DFT results

[r2SCAN] La₂O₅Pd₂ in P4₂/m, at a temperature of 300 K: a-axis κph within one 100 nm crystallite = 4.1 W/mK, phonon thermal conductivity in the b direction inside one 100 nm grain = 4.1 W/mK, single-grain lattice thermal conductivity κl (c axis, 100 nm grain) = 6.3 W/mK